Simulation summary

Calculations on Cu7Rh3 (space group C2/m) with PET-MAD-S 1.6 (machine-learned potential) yield a volume of the conventional unit cell of 245.4 Å³ and a number of formula units Z of 2.

Calculations on hcp Sc (space group P6_3/mmc) with LAK yield a volume of the conventional unit cell of 51.38 Å³, a number of atoms in the cell of 2 and a volume per atom of 25.69 Å³.

With r2SCAN+rVV10, we obtain for Lu2CAt2 (space group P-3m1) a volume of the conventional unit cell (5 atoms) of 132.8 Å³ and a volume per atom of 26.55 Å³.

With r²SCAN, we obtain for Nb2La2Ca3BaO12 (space group Pm) a volume of the conventional unit cell of 295.3 Å³ and a number of formula units Z of 1.

Calculations on Pt2SeO (space group P4/mmm) with GGA-PBEsol yield a volume of the conventional unit cell (4 atoms) of 59.87 Å³.

Calculations on Ga2SrSe4 (space group I422) with r²SCAN yield a volume of the conventional unit cell of 378.9 Å³, a number of atoms in the cell of 14 and a volume per atom of 27.07 Å³.

Calculations on Si6CSn3Ge2 (space group Cm) with GFN1-xTB (tight binding) yield a volume of the conventional unit cell (Z = 2) of 469.9 Å³.

Calculations on Ni2In3 (space group Immm) with BEEF-vdW yield a volume of the conventional unit cell (10 atoms) of 193.0 Å³.